When S2 Se2 V1 Zr1 (P-6m2, No. 187) is calculated with HSE06+D3(BJ), the conventional cell volume is 120.2 Å³ and the number of formula units Z is 1.
We ran r²SCAN on thallium titanium sulfide (TlTi3S6) (C2/m, No. 12) and found that its conventional cell volume (Z = 4) is 940.0 Å³ and its volume per atom is 23.50 Å³.
When potassium sodium manganese arsenide (KNaMn4As4) (P4/mmm, No. 123) is calculated with r²SCAN, the conventional cell volume is 214.4 Å³ and the number of formula units Z is 1.
When Br1 Cs1 O3 U1 (P21/m, No. 11) is calculated with r2SCAN+rVV10, the conventional cell volume (Z = 2) is 281.4 Å³.
We ran HSE06+D3(BJ) on Po1 S2 (P-1, No. 2) and found that its conventional cell volume (3 atoms) is 74.86 Å³ and its volume per atom is 24.95 Å³.
We ran GGA-PBEsol on Ga2 Se1 Te2 (Cm, No. 8) and found that its conventional cell volume (Z = 2) is 288.6 Å³.
We ran HSE on Se4 Si3 (C2/m, No. 12) and found that its conventional cell volume is 290.4 Å³ and its number of formula units Z is 2.
We ran GGA-PBEsol on FeAu7 (I4/mmm) and found that its conventional cell volume (16 atoms) is 264.8 Å³.
We ran PET-OMAD-S (machine-learned potential) on the Lu-In compound LuIn3 (Pm-3m, No. 221) and found that its conventional cell volume is 92.90 Å³ and its number of formula units Z is 1.
When the Au-Cu-Sn compound Au2CuSn3 (P-3m1, No. 164) is calculated with GGA-PBEsol, the conventional cell volume is 252.5 Å³ and the number of atoms in the cell is 12.
We ran rev-vdW-DF2 on rubidium indium telluride (RbInTe2) (I4/mcm, No. 140) and found that its conventional cell volume is 577.1 Å³ and its number of formula units Z is 4.
We ran r2SCAN+D4 on Ag2InAlSe4 (I-4) and found that its conventional cell volume is 415.8 Å³ and its number of formula units Z is 2.